Crystal; Symmetry; Functional; Remark; Result
SrYCoO4; I4mm, tetragonal; PBEsol; -; "volume of the conventional unit cell 162.2 Å³; number of atoms in the cell 14"
perovskite YFO; -; vdW-DF2; -; "volume of the conventional unit cell 240.6 Å³; number of atoms in the cell 20"
CaU2WO10; P1, triclinic; r²SCAN; -; volume of the conventional unit cell (Z = 1) 202.9 Å³
Pd8Sn2Ge; Immm, orthorhombic; r²SCAN; -; volume of the conventional unit cell (Z = 2) 356.8 Å³
Sr2Mo2CP2; C2/m, monoclinic; PBEsol; -; volume of the conventional unit cell (Z = 2) 273.1 Å³
Cd2C3; C2/m, monoclinic; r²SCAN; -; volume of the conventional unit cell (10 atoms) 151.2 Å³
3C-carborundum; -; PBEsol+D3(BJ); -; "volume of the conventional unit cell 82.34 Å³; number of formula units Z 4"
Pd3PtAg2S6; P-3m1, trigonal; PET-OMat-S (machine-learned potential); -; "volume of the conventional unit cell 227.2 Å³; number of formula units Z 1"
NaCN4H3O; Pmma; rev-vdW-DF2; -; "volume of the conventional unit cell (Z = 2) 205.3 Å³; volume per atom 10.27 Å³"
V2CO; R-3m; r²SCAN; -; volume of the conventional unit cell (hexagonal axes, 12 atoms) 111.1 Å³
defect pyrochlore TlTaO3; -; r²SCAN; -; "volume of the conventional unit cell (Z = 16) 1212 Å³; volume per atom 15.15 Å³"
PdZn4; Immm; PBEsol; -; "volume of the conventional unit cell 138.8 Å³; number of atoms in the cell 10"
ordered Ga0.25Al0.75N; Pm, monoclinic; PBE; -; "volume of the conventional unit cell 87.53 Å³; number of atoms in the cell 8; volume per atom 10.94 Å³"
Mg3Sn; Pm-3m, cubic; PBEsol; -; "volume of the conventional unit cell 87.81 Å³; number of formula units Z 1"
SrY2BeO5; I4/mcm; r²SCAN; -; volume of the conventional unit cell (36 atoms) 422.6 Å³
C3H5Cl3MnN2; C2/c, monoclinic; r2SCAN+rVV10; -; "volume of the conventional unit cell 1459 Å³; number of formula units Z 8"
BeZn2STe2; P6_3mc, hexagonal; PBEsol; -; "volume of the conventional unit cell 276.3 Å³; number of atoms in the cell 12"
CdO; Fm-3m; revPBE+D3(BJ); -; "volume of the conventional unit cell 106.3 Å³; number of formula units Z 4; volume per atom 13.28 Å³"
NiAs-type chromium(II) telluride; -; MACE-MPA-0 (machine-learned potential); -; volume of the conventional unit cell (4 atoms) 93.31 Å³
MgCdSi2As4; I-4; r²SCAN; -; "volume of the conventional unit cell 377.6 Å³; number of atoms in the cell 16; volume per atom 23.60 Å³"
CsBiO2; C2/c, monoclinic; HSE06; -; volume of the conventional unit cell (Z = 4) 405.0 Å³
Ti4Zn; I4/mmm, tetragonal; HSE06; doubtful: it relaxed to a cell whose proportions differ from the given one's by over 8%; "volume of the conventional unit cell 166.7 Å³; number of formula units Z 2; volume per atom 16.67 Å³"
Li2Sc2Te3Se; R3m, rhombohedral; PET-OMat-S+D3(BJ) (machine-learned potential); -; "volume of the conventional unit cell (hexagonal axes) 713.1 Å³; number of formula units Z 3"
Au; Im-3m; r²SCAN; -; "volume of the conventional unit cell (2 atoms) 35.32 Å³; volume per atom 17.66 Å³"
In2AlAs3; Cc, monoclinic; r2SCAN+rVV10; -; volume of the conventional unit cell (Z = 8) 1253 Å³
fluorite-type strontium difluoride; -; PBE+D3(BJ); -; "volume of the conventional unit cell 197.4 Å³; number of formula units Z 4"
NiPtAgCuAl4; Pmm2, orthorhombic; PET-OMat-S (machine-learned potential); -; "volume of the conventional unit cell 116.3 Å³; number of atoms in the cell 8"
orthorhombic zinc monoantimonide; Pbca, orthorhombic; r²SCAN; -; "volume of the conventional unit cell 391.2 Å³; number of formula units Z 8"
Ni5Al4Sn; P4/mmm, tetragonal; PBEsol; -; "volume of the conventional unit cell (10 atoms) 124.7 Å³; volume per atom 12.47 Å³"
GaSnTe; C2/m, monoclinic; rVV10; -; "volume of the conventional unit cell (Z = 4) 404.9 Å³; volume per atom 33.74 Å³"
Au3TaSe4; P-43m, cubic; HSE06; -; "volume of the conventional unit cell 228.6 Å³; number of atoms in the cell 8; volume per atom 28.57 Å³"
Mg3AgCu2; P4/mmm, tetragonal; HSE06; -; "volume of the conventional unit cell 99.92 Å³; number of atoms in the cell 6"